Computed values

* CdHg3Zn4Se8 (P3m1): Stillinger-Weber (force field) GH 24.49 GPa, VRH Young's modulus 64.60 GPa, elastic stiffness coefficient c11 103.0 GPa, elastic stiffness coefficient c12 46.18 GPa, elastic stiffness coefficient c13 37.67 GPa, elastic stiffness coefficient c33 88.96 GPa
* GeO2 (Ama2), holes: r2SCAN + SOC (remark: The holes are so heavy that they may hop rather than move in bands, which the calculation assumes) (PF/τ)_max (600 K) 9.2 ×10¹⁰ W/(m K² s), (PF/τ)_max (900 K) 9.1 ×10¹⁰ W/(m K² s)
* SrLa2SnO6 (R3): PBEsol softest optical mode frequency at q = 0 (negative if unstable) 108.8 cm^-1, average ε∞ 4.375, orientationally averaged refractive index in the long-wavelength limit 2.092, refractive index difference ne − no -0.064
* Cu5Mn2(PO4)4(OH)2 (P-1): r2SCAN+U hole effective mass at 7° from the b axis 19 m₀
* Rb3PbMg2Cl9 (P-3m1): r2SCAN+rVV10 density-of-states mass of conduction electrons 0.46 m₀, effective density of states at the conduction band edge at room temperature 7.9e+18 cm⁻³, splitting between the lowest and second-lowest conduction bands 0.31 eV, mh 2.6 m₀, effective hole mass for density of states calculations 5.8 m₀, NV (300 K) 3.5e+20 cm⁻³
* amorphous SnO2, Br on O's site: HSE06 (remark: this method failed its lab check; a learned potential made the glass; only 3 of 6 sites gave a value; often metastable; the carrier often lies away from the defect) σ[ε(+1/-1)] over sites, level referenced to the VBM 0.19 eV
* NaAuNpSe3 (Cmcm): r2SCAN+rVV10 computed smallest direct gap 0.79 eV, computed band gap including spin-orbit coupling 0.63 eV
* β2-Na2ThF6: r²SCAN cv at 298 K 0.508 J g⁻¹ K⁻¹